At the DFT (r2SCAN) level, Ba$_{2}$ZnO$_{3}$ (space group Pnma, #62) shows a softest optical mode frequency at q = 0 (negative if unstable) of 49.50 cm⁻¹.
According to DFT (PBEsol), Y$_{2}$Fe$_{8}$SiGe (space group Immm, #71) has a magnetization M of 1.18 Bohr magnetons per atom.
At the DFT (r2SCAN) level, the rock salt MgSe(100) surface (space group Fm-3m, #225) shows an E$_{vac}$ − E$_{VBM}$ of 5.52 eV.
According to r²SCAN+rVV10, Ag$_{2}$BeSiTe$_{4}$ (space group I-4, #82) has a magnetization M of 0.00 Bohr magnetons per atom.